First-principles data

* Nb2Ni2GeSi (Pmc21): DFT (r2SCAN) Nb-4d N(EF) per eV per Nb atom 0.88, Ni-3d N(EF) per eV per Ni atom 0.68, Ge-4s N(EF) per eV per Ge atom 0.011, Ge-4p N(EF) per eV per Ge atom 0.17, Si-3p N(EF) per eV per Si atom 0.17